Tl2CeNdS4 (P2/m)
functional: r2SCAN+rVV10 shifted to the HSE06 gap
zero-frequency electronic refractive index: 2.39
high-frequency dielectric constant: 5.72
refractive index at 589 nm: 2.50
Δn (long-wavelength limit): 0.010
optical anisotropy Δn (589 nm): 0.007
E_onset (direct absorption, α = 1/μm): 2.69 eV

CaCuZnSi2 (I-4m2)
functional: r2SCAN meta-GGA
Ca-3d N(E_F) per eV per Ca atom: 0.20
Cu-3d N(E_F) per eV per Cu atom: 0.089
Zn-3d N(E_F) per eV per Zn atom: 0.012
Si-3p N(E_F) per eV per Si atom: 0.27

Sr4MgV3O12 (I4/mmm)
functional: r2SCAN+U
energy offset ΔE to the next same-spin valence band: 0.83 eV

LaFeGe3 (I4mm)
functional: r2SCAN + SOC
μ_orb of Fe (spins ∥ a): 0.064 μ_B